Calculated properties

| formula | space group | case | theory | remark | result |
|---|---|---|---|---|---|
| UGaTlCl6 | P-31c | - | r²SCAN+U | - | on-site magnetic moment m_U 1.89 Bohr magnetons |
| BeAl2TiO6 | Pnma | - | r²SCAN+U | - | elastic shear modulus 140 GPa; Young's modulus E 350 GPa |
| PdCuRbSe5 | P2_1/m | electron carriers | r²SCAN + spin-orbit coupling | The undoped crystal's own electrons and holes change the coefficient by 10 μV/K or more up to 10¹⁸ per cm³ at 900 K, and the second set's often at heavier doping and lower temperature too. Those values hang on the gap, and on giving electrons and holes the same relaxation time. r2SCAN usually makes a gap too narrow. HSE06 gives these bands a gap of 1.75 eV | (PF/τ)_max (300 K) 6.0 ×10¹⁰ W/(m K² s); (PF/τ)_max (600 K) 13 ×10¹⁰ W/(m K² s); (PF/τ)_max (900 K) 19 ×10¹⁰ W/(m K² s) |
| AuAgS | P2_1/m | electron carriers | HSE06 + spin-orbit coupling | - | Seebeck coefficient at 600 K and a carrier concentration of 1e+18 cm⁻³ -392 uV/K; Seebeck coefficient at 600 K and a carrier concentration of 1e+19 cm⁻³ -204 uV/K; Seebeck coefficient at 600 K and a carrier concentration of 1e+20 cm⁻³ -69 uV/K |
| NiSrGeSi2 | I4mm | - | r2SCAN | - | average Sr Bader charge 1.34 e; average Ni Bader charge -0.69 e; average Ge Bader charge -0.59 e; average Si Bader charge -0.03 e |
| Bi3Ba4NaO12 | Im-3m | - | r²SCAN + spin-orbit coupling | The undoped crystal's own electrons and holes change the coefficient by 10 μV/K or more up to 10¹⁸ per cm³ at 900 K, and the second set's often at heavier doping and lower temperature too. Those values hang on the gap, and on giving electrons and holes the same relaxation time. r2SCAN usually makes a gap too narrow. HSE06 gives these bands a gap of 2.13 eV | thermopower S (undoped, T = 900 K) -515 uV/K |
| TaMg2N3 | C2/c | - | r2SCAN | - | atomic volume 12 A^3/atom |
| film of orthorhombic NiSi(011) on orthorhombic Sb2Se3(101) | - | - | r²SCAN+rVV10 | this method failed a lab check: work of separation | work of separation W_sep 1.10 J m⁻² |
| VMg2Tl3F9 | P-3m1 | - | r²SCAN+U | - | fluorine 2p occupation number per atom 5.7; centroid of the occupied F 2p PDOS (E_VBM = 0) -5.72 eV |
| C21H14ClNO | P-1 | - | HSE06 | - | calculated minimum direct energy gap 3.44 eV; calculated band gap in the presence of spin-orbit coupling 3.44 eV |
| WRu7 | P-6m2 | - | r2SCAN | - | ΔSC 0.35 meV; relative spread of the superconducting gap 45 %; London penetration length 41 nm; coherence length 180 nm; renormalized Sommerfeld coefficient γ0(1 + λep) 25 mJ/(K² mol of formula units); sum of the spin-up and spin-down DOS at the Fermi energy 0.87 per eV per atom |
| Al2Ba2Si3 | C2/m | - | r2SCAN | - | bulk elastic modulus 47 GPa |
| KNb3O8 | P21/c | - | r2SCAN | - | enthalpy of formation -2.8 eV/atom |
| Sn2Pt2NbSc | Pmn2_1 | valence-band holes | r²SCAN + spin-orbit coupling | The undoped crystal's own electrons and holes change the coefficient by 10 μV/K or more up to 10¹⁸ per cm³ at 600 K and up to 10¹⁹ at 900 K, and the second set's often at heavier doping and lower temperature too. Those values, of which some even have their sign reversed, hang on the gap, and on giving electrons and holes the same relaxation time. HSE06 gives these bands a gap of 0.88 eV | (PF/τ)_max (300 K) 6.6 ×10¹⁰ W/(m K² s); (PF/τ)_max (600 K) 12 ×10¹⁰ W/(m K² s); (PF/τ)_max (900 K) 18 ×10¹⁰ W/(m K² s) |
| Cu4YBa2O8 (Y124) | - | - | HSE06 | - | size of the largest magnetic moment inside any copper atomic sphere 0.69 Bohr magnetons |
| Ni4VNb4P4 | I4/m | - | r2SCAN | - | Nb 4d PDOS at EF (states/eV/Nb atom) 0.60; V 3d PDOS at EF (states/eV/V atom) 0.76; Ni 3d PDOS at EF (states/eV/Ni atom) 0.50; P 3p PDOS at EF (states/eV/P atom) 0.096 |